Ag2Zn(CO3)2 (space group R-3) | r2SCAN | average on-site force constant of Ag: 58 N/m | average on-site force constant of Zn: 123 N/m | average on-site force constant of C: 837 N/m | average on-site force constant of O: 371 N/m
K3Li2F7 (space group P2/m) | r2SCAN | J$_s$: 0.14 T | spin polarisation at the Fermi level: -99 %
GaCr$_2$V(010) slab (space group Ama2, no. 40), outermost layer VCr, subsurface 2 Cr | r2SCAN | work function Φ: 3.89 eV
PaLaO$_4$ (space group I4$_1$/amd, no. 141) | HSE06 | computed direct band gap: 4.58 eV